- strontium titanium tin oxide Sr2TiSnO6 (No. 25): DFT (PBEsol) unit cell volume 129.1 Å³, number of formula units Z 1, volume per atom 12.91 Å³
- intermetallic V8W (No. 139): r2SCAN meta-GGA unit cell volume 243.8 Å³, number of atoms in the cell 18, volume per atom 13.54 Å³
- MnFeC2O6 (No. 148): PET-OMat-S (machine-learned potential) unit cell volume (hexagonal axes) 314.6 Å³, number of atoms in the cell 30
- K3LiFe2F9 (P4/mmm): PBE+U unit cell volume (Z = 1) 218.4 Å³
- indium gallium arsenide In2GaAs3 (No. 119): r²SCAN+rVV10 unit cell volume 314.0 Å³, number of atoms in the cell 12
- cesium iron tin telluride CsFeSnTe3 (No. 69): r²SCAN+rVV10 unit cell volume (48 atoms) 1757 Å³
- PtRuNi2Si4 (Pm): DFT (PBE) unit cell volume 107.5 Å³, number of formula units Z 1
- digenite (Cu9S5): r2SCAN meta-GGA unit cell volume (hexagonal axes, Z = 3) 617.8 Å³, volume per atom 14.71 Å³